First-principles data

| Compound | Symmetry | Case | Theory | Result |
|---|---|---|---|---|
| PbAg2SrS4 | I-42m | uniaxial strain ∥ [100]: -1.5% | r2SCAN | density of states within about 0.2 eV of the Fermi level 0.549 states/eV per atom; energy relative to the unstrained cell 1.372 meV/atom; uniaxial stress, positive in tension -1.265 GPa |
| Au5Fe | Cmmm | - | r2SCAN | density of states within about 0.2 eV of the Fermi level 0.430 states/eV per atom; spin polarisation near the Fermi level -41.73 %; largest spin moment on one atom 3.426 μB |